Simulation summary

formula & space group & system & theory & remark & result \\
\hline
InZrTe & P4/nmm & - & r2SCAN meta-GGA & - & plasma frequency 4.11 eV; rms Fermi velocity 5.68 ×10⁵ m/s; resistivity times mean free path 18.6 ×10⁻¹⁶ Ω m²; lowest plasma frequency 2.54 eV; highest plasma frequency 4.71 eV; resistivity times mean free path along best axis 14.9 ×10⁻¹⁶ Ω m² \\
TiVAs$_2$ & #164 & - & r2SCAN meta-GGA & - & density 5.98 g/cm³; energy above competing phases 6 meV/atom; cohesive energy 4.63 eV/atom; states at Fermi level 0.53 per eV per atom \\
Sc$_3$ZrN$_4$ & #65 & - & r2SCAN meta-GGA & without LO-TO splitting & highest zone-center phonon frequency 631 cm-1 \\
MnCo$_4$Sn$_6$ & #8 & - & r2SCAN meta-GGA & - & volume 18 Å³/atom \\
TaAu$_3$ & #123 & - & r2SCAN meta-GGA & - & density 18.37 g/cm³; energy above competing phases 2 meV/atom; cohesive energy 4.63 eV/atom; states at Fermi level 0.52 per eV per atom \\
LaCuOTe & #129 & - & r²SCAN + SOC & - & undoped conductivity over relaxation time (a, 600 K) 1.5e-05 ×10¹⁸ per Ω m s; undoped conductivity over relaxation time (a, 900 K) 0.0020 ×10¹⁸ per Ω m s; undoped conductivity over relaxation time (c, 600 K) 2.3e-06 ×10¹⁸ per Ω m s; undoped conductivity over relaxation time (c, 900 K) 0.00035 ×10¹⁸ per Ω m s \\
wurtz-stannite Ag$_2$CdSnS$_4$ & - & - & r²SCAN+rVV10 & - & mean phonon frequency (Ag) 69 cm-1; mean phonon frequency (Cd) 94 cm-1; mean phonon frequency (Sn) 143 cm-1; mean phonon frequency (S) 248 cm-1 \\
Y$_2$Hf$_2$O$_7$ pyrochlore & - & - & r2SCAN meta-GGA & - & mean electron effective mass 0.72 m_e \\
NiAs-type TiSb & - & 121Sb Mössbauer parameters & r2SCAN meta-GGA & - & isomer shift against InSb (Sb) 1.33 mm/s; quadrupole coupling (Sb) -1.53 mm/s; field gradient Vzz (Sb) 3.49 ×10²¹ V/m²; field gradient's asymmetry (Sb) 0.01 \\
RbGaSnTe$_4$ & #125 & temperature: 300 & r²SCAN+rVV10 & - & lattice thermal conductivity in its best direction at 300 K by the Boltzmann equation in r2SCAN 1.94 W/(m K); mean lattice thermal conductivity with one isotope of each element at 300 K by the Boltzmann equation in r2SCAN 0.99 W/(m K); share of the heat-carrying phonons' scattering that is by four-phonon collisions at 300 K by the Boltzmann equation in r2SCAN 17.1 %; free path beyond which half of the heat is carried at 300 K by the Boltzmann equation in r2SCAN 11.1 nm; lattice thermal conductivity along a at 300 K by the Boltzmann equation in r2SCAN 0.50 W/(m K); lattice thermal conductivity along b at 300 K by the Boltzmann equation in r2SCAN 0.50 W/(m K) \\
CsCeAuTe$_3$ & #63 & - & r²SCAN+rVV10 & - & nearest neighbours (Au–Te) 2.74 Å; nearest neighbours (Ce–Te) 3.06 Å; nearest neighbours (Cs–Te) 3.79 Å \\
GaAs & - & [110]–[001] shear strain: +0.75% & r²SCAN+D3(BJ) & - & energy relative to the unstrained cell 0.214 meV/atom; shear stress 0.455 GPa \\
Ga2SnO4 & Ama2 & F on O's site & the study of a defect in HSE06 (on r²SCAN's structures) & - & defect's acceptor level by HSE06, above the valence-band top 2.78 eV; defect's deepest level by HSE06, from the nearer band edge 1.39 eV; dopant donor level below the conduction-band bottom, by HSE06 1.39 eV \\
LaAsO$_4$(1 0 0) surface & #141 & - & r2SCAN meta-GGA & - & surface ionization energy 7.4 eV \\
ZrTa$_2$Co$_9$ & #166 & - & r2SCAN meta-GGA & - & net magnetic moment 1.1 μB/atom \\
rutile SnO$_2$ & #136 & V$_\text{Sn}$-F$_\text{O}$ associate & HSE06 hybrid DFT & F_O–v_Sn can rearrange into a lower defect; v_Sn can rearrange into a lower defect & binding energy (positive if they attract) (F_O(+1) + v_Sn(-3) → F_O–v_Sn(-2)) 2.49 eV \\